We ran r²SCAN on orthorhombic ZrHf2GeSe8 [#65] and found that its unit cell volume (Z = 2) is 617.5 Å³ and its volume per atom is 25.73 Å³.
We ran MACE-MPA-0 (machine-learned potential) on orthorhombic RuSi2 [#71] (remark: doubtful: it relaxed to a cell whose proportions differ from the given one's by over 8%) and found that its volume of the conventional unit cell (6 atoms) is 84.70 Å³ and its volume per atom is 14.12 Å³.
When monoclinic CaBaSi4 [#10] is calculated with WC, the volume of the conventional unit cell is 138.5 Å³, the number of formula units Z is 1 and the volume per atom is 23.09 Å³.
When tetragonal BeH2 [#122] is calculated with optB86b-vdW, the volume of the unit cell is 95.65 Å³ and the number of atoms in the cell is 12.
When cubic Nb6GeSb [#200] is calculated with r²SCAN, the cell volume (8 atoms) is 142.1 Å³.
We ran r²SCAN on CaF2 [Fm-3m] and found that its volume of the conventional unit cell is 160.6 Å³ and its number of atoms in the cell is 12.
We ran PET-MAD-S 1.6 (machine-learned potential) on rhombohedral BaLi2Na2P2 [#166] and found that its unit cell volume (hexagonal axes) is 467.4 Å³ and its number of atoms in the cell is 21.
When tetragonal HfTi2CN2 [#139] is calculated with PET-MAD-S 1.6 (machine-learned potential), the volume of the conventional unit cell is 127.4 Å³ and the number of atoms in the cell is 12.
We ran r2SCAN+D3(BJ)-ATM on orthorhombic ZnBaOS [#63] and found that its volume of the conventional unit cell is 308.5 Å³, its number of atoms in the cell is 16 and its volume per atom is 19.28 Å³.
We ran r2SCAN+rVV10 on monoclinic CeLiCsSe3 [#11] and found that its cell volume (12 atoms) is 380.8 Å³.
When orthorhombic Ni4Hf3Si4 [#71] is calculated with SevenNet-l3i5 (machine-learned potential), the unit-cell volume is 309.7 Å³ and the number of formula units Z is 2.
When cubic AlCuAgNi [#216] is calculated with EAM (force field), the cell volume V (Z = 4) is 229.2 Å³ and the volume per atom is 14.33 Å³.